DFT results

[r²SCAN] CeEr2YN4 in P2/m: distance to the convex hull = 23 meV/atom, density of states at the Fermi level = 0.40 per eV per atom, γ_band = 7.44 mJ/(mol K²), crystallographic density Dx = 8.74 g/cm3, net magnetic moment excluding Er 4f moments = 0.00 μB per formula unit
[r²SCAN] Ce6In5Pd12 in P6_3/mcm: distance to the convex hull = 13 meV/atom, cohesive energy (E_coh) = 4.50 eV atom⁻¹, density of states at the Fermi level = 0.78 per eV per atom, γ_band = 42.1 mJ/(mol K²), crystallographic density Dx = 9.32 g/cm3
[r²SCAN] Au4Ba5Pd in P4/mmm: distance to the convex hull = 33 meV/atom, cohesive energy (E_coh) = 3.52 eV atom⁻¹, density of states at the Fermi level = 0.74 per eV per atom, γ_band = 17.5 mJ/(mol K²), crystallographic density Dx = 8.46 g/cm3, spin-orbit-corrected formation energy per atom = -0.705 eV atom⁻¹
[r²SCAN] AgAu8Zn2 in C2/m: distance to the convex hull = 12 meV/atom, cohesive energy (E_coh) = 3.13 eV atom⁻¹, density of states at the Fermi level = 0.27 per eV per atom, γ_band = 6.9 mJ/(mol K²), crystallographic density Dx = 16.21 g/cm3, spin-orbit-corrected formation energy per atom = -0.116 eV atom⁻¹